Calculations on electrons in Ru2SbAs3 (Pm) with HSE06 + spin-orbit coupling yield a Seebeck coefficient S at T = 900 K and doping concentration 1e+18 cm⁻³ of 30 μV K⁻¹, a Seebeck coefficient S at T = 900 K and doping concentration 1e+19 cm⁻³ of -383 μV K⁻¹, a Seebeck coefficient S at T = 900 K and doping concentration 1e+20 cm⁻³ of -274 μV K⁻¹ and a Seebeck coefficient S at T = 900 K and doping concentration 1e+21 cm⁻³ of -121 μV K⁻¹. Calculations on tetragonal HfTiSi$_2$O$_8$ (I$\bar{4}$m2) with r2SCAN yield a per-atom electron population of the occupied Hf(5d) states of 1.6, an occupied Hf 5d band center relative to the valence band maximum of -3.60 eV, a per-atom electron population of the occupied Ti(3d) states of 1.9, an occupied Ti 3d band center relative to the valence band maximum of -3.27 eV, a per-atom electron population of the occupied Si(3p) states of 0.8 and an occupied Si 3p band center relative to the valence band maximum of -4.26 eV. Calculations on hexagonal Co$_5$Pt (P$\bar{6}$2m) with r2SCAN yield a lightness (L*) of 87, a CIELAB red-green coordinate a* of -2, a b* value of 3 and a CIELAB chroma C* of 3. Calculations on tetragonal CeCr$_2$Si$_2$C (P4/mmm) with r2SCAN yield an absorptive part of the interband relative permittivity at 0.5 eV of 36, an absorptive part of the interband relative permittivity at 0.75 eV of 32, an absorptive part of the interband relative permittivity at 1 eV of 34, an absorptive part of the interband relative permittivity at 1.25 eV of 34, an absorptive part of the interband relative permittivity at 1.5 eV of 22 and an absorptive part of the interband relative permittivity at 2 eV of 17. Calculations on monoclinic Ca$_{23}$CrSn$_4$O$_{32}$ (P2/m) with r²SCANh yield a theoretical density of 3.82 g/cm³ and an E$_{compound}$ − E$_{competing}$ phases of 44 meV/atom. Calculations on tetragonal Zr$_2$CuSn (P4/mmm) (using the Ti$_2$CuSn cell parameters) with r2SCAN yield a density of states within about 0.2 eV of the Fermi energy of 0.780 states/eV per atom, a direction-averaged Drude plasma frequency of 5.348 eV, a Drude plasma frequency for light polarized in the basal plane of 5.843 eV, a Drude plasma energy ħω_p along the c axis of 4.187 eV, a direction-averaged ρλ of 8.933 10⁻¹⁶ Ω m² and a basal-plane resistivity scaling figure of merit (ρ$_{0λ}$) of 7.811 10⁻¹⁶ Ω m². With r2SCAN, we obtain for monoclinic CaCu$_3$Sn$_2$ (C2/m) a plasma frequency ω$_p$ of 4.39 eV, a root-mean-square Fermi velocity of 6.49 ×10⁵ m/s, a ρλ of 17.5 ×10⁻¹⁶ Ω m², a plasma frequency along the direction where it is lowest of 2.89 eV, a maximum plasma frequency of 5.90 eV and a product of bulk resistivity and mean free path (ρ$_{0λ}$) along the optimal axis of 9.96 ×10⁻¹⁶ Ω m². Calculations on monoclinic Rb$_2$K$_2$PuO$_6$ (C2/m) with r2SCAN yield an E_above_hull of 103 meV/atom, an E$_{coh}$ of 4.11 eV per atom, a theoretical density of 4.40 g/cm³ and a formation energy per atom including spin-orbit coupling of -2.050 eV per atom. Calculations on p-type transport in orthorhombic NaAlP$_2$S$_6$ (Fdd2) with r²SCAN + spin-orbit coupling yield a peak relaxation-time-normalized power factor at room temperature of 15 ×10¹⁰ W/(m K² s), a peak relaxation-time-normalized power factor at 600 K of 17 ×10¹⁰ W/(m K² s) and a peak relaxation-time-normalized power factor at 900 K of 17 ×10¹⁰ W/(m K² s). With r²SCAN+rVV10, we obtain for rhombohedral Zn$_2$In$_2$S$_5$ (R3m) a closest Zn–S contact distance of 2.23 Å and a closest In–S contact distance of 2.45 Å. With TPSS, we obtain for tetragonal Ca$_4$AsSe$_2$Cl (I4/mmm) (remark: doubtful) a hole conductivity effective mass (directional harmonic mean) of 0.616 m_0. With PET-MAD-S 1.6 (machine-learned potential), we obtain for tetragonal Sr$_2$Pd$_4$As$_3$Pb (P$\bar{4}$m2) an elastic stiffness constant C$_{44}$ of 28.89 GPa, a VRH Poisson's ratio of 0.355, an isotropic aggregate V$_P$ of 3.855 km/s, a polycrystalline shear wave velocity of 1.827 km/s and a Debye temperature (elastic) of 221.7 K. Calculations on trigonal CsLiThBr$_6$ (P$\bar{3}$1c) with r²SCAN+rVV10 yield an enthalpy of formation of -1.9 eV per atom. With r²SCAN + spin-orbit coupling, we obtain for tetragonal Ta$_4$MnCo (I422) a MAE per unit volume of -17.1 MJ/m³, an E$_{MAE}$ of -5.1 meV per magnetic atom and a magnetization due to electron spin of 0.23 T. Calculations on Ta3Hf4 (I4/mmm) with LDA yield a density of states within about 0.2 eV of the Fermi energy of 1.667 states/eV per atom. With r2SCAN, we obtain for the 119Sn Mössbauer parameters of orthorhombic Ba$_3$Sn$_{13}$ (Amm2) an average isomer shift relative to CaSnO$_3$ or SnO$_2$ of 2.61 mm/s. With r²SCAN+rVV10, we obtain for tetragonal Th$_4$Si$_2$AsSe (I4/mmm) an absorptive part of the interband relative permittivity at 0.5 eV of 32, an absorptive part of the interband relative permittivity at 0.75 eV of 15, an absorptive part of the interband relative permittivity at 1 eV of 7.2, an absorptive part of the interband relative permittivity at 1.25 eV of 6.6, an absorptive part of the interband relative permittivity at 1.5 eV of 7.9 and an absorptive part of the interband relative permittivity at 2 eV of 11. With r2SCAN, we obtain for MoRu2 (C2/m) a ρ × λ (worst axis) of 10.3 ×10⁻¹⁶ Ω m². Calculations on p-type transport in trigonal BaNbVO$_6$ (P3) with r²SCAN + spin-orbit coupling yield a peak relaxation-time-normalized power factor at room temperature of 13 ×10¹⁰ W/(m K² s), a peak relaxation-time-normalized power factor at 600 K of 25 ×10¹⁰ W/(m K² s) and a peak relaxation-time-normalized power factor at 900 K of 28 ×10¹⁰ W/(m K² s). With r2SCAN, we obtain for TlCO₃ (R3̄) a m$_e$* of 0.82 m_0. With optB88-vdW, we obtain for tetragonal CuAg$_2$Al (I4/mmm) a density of states within about 0.2 eV of the Fermi energy of 0.292 states/eV per atom. With r2SCAN, we obtain for orthorhombic MgPdRh$_2$O$_6$ (Cmmm) a Fermi-level density of states of 0.40 per eV per atom. Calculations on trigonal Cs$_3$AcNb$_2$O$_8$ (P$\bar{3}$m1) with r2SCAN yield an enthalpy of formation of -2.8 eV per atom. With HSE06 + spin-orbit coupling, we obtain for tetragonal LiIrSn$_4$ (I4/mcm) an intrinsic a-axis conductivity normalised by the relaxation time τ at room temperature of 65 ×10¹⁸ per Ω m s, an intrinsic a-axis conductivity normalised by the relaxation time τ at 600 K of 68 ×10¹⁸ per Ω m s, an intrinsic a-axis conductivity normalised by the relaxation time τ at 900 K of 72 ×10¹⁸ per Ω m s, an undoped electrical conductivity over relaxation time along the c axis at room temperature of 240 ×10¹⁸ per Ω m s, an undoped electrical conductivity over relaxation time along the c axis at 600 K of 280 ×10¹⁸ per Ω m s and an undoped electrical conductivity over relaxation time along the c axis at 900 K of 320 ×10¹⁸ per Ω m s.